Al3CaMg9 (space group C2/m)
functional: DFT-r2SCAN
cell volume: 575.4 Å³
number of formula units Z: 2

TiMo3Se6Te2 (space group Cm)
functional: rev-vdW-DF2
cell volume V (Z = 2): 529.3 Å³

Cu2CrInO4 (space group C2/m)
functional: DFT-PBEsol
remark: not the ground state
volume of the conventional unit cell (Z = 2): 194.1 Å³

TaSn3S5Se3 (space group Pm)
functional: BEEF-vdW
remark: doubtful: it relaxed to a cell whose proportions differ from the given one's by over 8%
unit cell volume (Z = 1): 320.5 Å³
volume per atom: 26.71 Å³

Sn4GeS4Se6 (space group Cm)
functional: r2SCAN+D3(BJ)-ATM
unit cell volume (30 atoms): 740.7 Å³
volume per atom: 24.69 Å³

Ge2Se3 (space group R-3m)
functional: rVV10
cell volume (hexagonal axes): 349.7 Å³
number of formula units Z: 3

Cu3Ti4 (space group I4/mmm)
functional: EAM (force field)
cell volume V: 213.1 Å³
number of atoms in the cell: 14

CuF6Ga (space group Fm-3m)
functional: DFT-r2SCAN
unit cell volume: 422.4 Å³
number of atoms in the cell: 32
volume per atom: 13.20 Å³

Br6H6N2Si3 (space group P1)
functional: r2SCAN+D4
unit cell volume (Z = 1): 366.5 Å³
volume per atom: 21.56 Å³

Al2BeN4Sn (space group Pmn21)
functional: HSEsol
unit cell volume: 167.5 Å³
number of formula units Z: 2

Cs2N4O3 (space group P-421m)
functional: r2SCAN+rVV10
unit-cell volume: 336.6 Å³
number of atoms in the cell: 18
volume per atom: 18.70 Å³

AlHf2Zn (space group P4/mmm)
functional: r2SCAN+SOC
unit cell volume: 72.30 Å³
number of formula units Z: 1
volume per atom: 18.08 Å³

BiSeTeTl (space group R3m)
functional: PET-OMAD-S (machine-learned potential)
volume of the conventional unit cell (hexagonal axes, Z = 3): 372.6 Å³
volume per atom: 31.05 Å³

AlAuLa2Se5 (space group P3m1)
functional: rev-vdW-DF2
unit cell volume: 247.7 Å³
number of formula units Z: 1

Ca5S4Se (space group C2/m)
functional: DFT-PBEsol
cell volume V: 459.7 Å³
number of atoms in the cell: 20

Ga4N3Sb (space group P3m1)
functional: PET-OMat-S (machine-learned potential)
unit cell volume (8 atoms): 134.8 Å³

NdYN2 (space group Pna21)
functional: DFT-r2SCAN
cell volume V (16 atoms): 297.3 Å³
volume per atom: 18.58 Å³

MoV12W (space group P-1)
functional: DFT-PBEsol
unit cell volume (14 atoms): 186.4 Å³
volume per atom: 13.32 Å³

KInSb4 (space group C2)
functional: r2SCAN+rVV10
volume of the conventional unit cell (Z = 2): 430.9 Å³

BiIn2LiS2 (space group I-4m2)
functional: PET-OMAD-S (machine-learned potential)
cell volume V: 321.8 Å³
number of formula units Z: 2

Co2Ru3Si5 (space group R-3m)
functional: DFT-PBEsol
cell volume (hexagonal axes): 352.8 Å³
number of formula units Z: 3
volume per atom: 11.76 Å³

IrSrZn2 (space group R3m)
functional: DFT (LDA)
volume of the unit cell (hexagonal axes): 251.1 Å³
number of atoms in the cell: 12
volume per atom: 20.92 Å³

C2N4Se2 (space group C2/m)
functional: r2SCAN+D4
unit cell volume (16 atoms): 258.7 Å³

AuGaSe2 (space group R3m)
functional: MACE-MPA-0 (machine-learned potential)
unit-cell volume (hexagonal axes, 12 atoms): 329.1 Å³

NbPtS8Sn2 (space group P2/m)
functional: optPBE-vdW
volume of the conventional unit cell: 273.6 Å³
number of formula units Z: 1
volume per atom: 22.80 Å³

As6Ga7Sb (space group R3m)
functional: GFN1-xTB (tight binding)
unit-cell volume (hexagonal axes, 42 atoms): 1042 Å³

VW8Zr (space group P4/n)
functional: DFT-PBE
unit cell volume: 326.2 Å³
number of formula units Z: 2

InGaAl4N6 (space group P3m1)
functional: DFT-PBE
cell volume: 140.0 Å³
number of formula units Z: 1
volume per atom: 11.66 Å³

tetragonal thallium monosulfide (space group I4/mcm)
functional: r2SCAN+rVV10
conventional cell volume: 413.6 Å³
number of formula units Z: 8

B2O6PbSn (space group R-3)
functional: DFT-r2SCAN
volume of the conventional unit cell (hexagonal axes): 363.6 Å³
number of formula units Z: 3
volume per atom: 12.12 Å³

CuV (space group P4/mmm)
functional: DFT-r2SCAN
unit cell volume (Z = 1): 24.61 Å³
volume per atom: 12.30 Å³

NbSiC2 (space group R3m)
functional: DFT-PBEsol
cell volume (hexagonal axes, 12 atoms): 145.8 Å³
volume per atom: 12.15 Å³